YCuP (space group P-6m2) by r2SCAN → in-plane ρλ product 16.29 10⁻¹⁶ Ω m², product of resistivity and electron mean free path along the c direction 16.41 10⁻¹⁶ Ω m²